Crystal & Functional & Remark & Result \\
\hline
Au (111) (Fm-3m) on RbSmSe$_2$ (10-14) (R-3m), coincidence cell 2 & r²SCAN+rVV10 & this method failed a lab check: work of separation & work of separation 0.855 J/m^2 \\
Ag(001) on Pd2Si(11−21) (Fe2P structure) & r²SCAN+rVV10 & - & work of separation 2.34 J/m^2; interfacial work of adhesion (bounded above by 2γ of the metal) 2.34 J/m^2; θ$_c$ 36 degrees; interface distance d$_{int}$ 1.95 Å \\
Imma MgB7(001) on R-3m SnSb2Te4(0001) & r²SCAN+rVV10 & - & work of separation 1.76 J/m^2; shortest nearest-neighbour distance across the interface 2.24 Å; dipole potential step across the interface -0.40 eV \\
Pmc21 AlGaN2(100) [wurtzite (11-20)] on Pbca HfO2(011), fit 2 & r²SCAN+rVV10 & - & work of separation 2.16 J/m^2; shortest nearest-neighbour distance across the interface 1.80 Å; dipole potential step across the interface 0.972 eV \\